Computed values

| Crystal | Space group | Theory | Remark | Result |
|---|---|---|---|---|
| CoWSi | Pnma | PBE | - | unit cell volume 152.3 Å³; number of atoms in the cell 12 |
| Mn2SeTe | P-4m2 | PBEsol | not the ground state | unit cell volume 108.8 Å³; number of formula units Z 1 |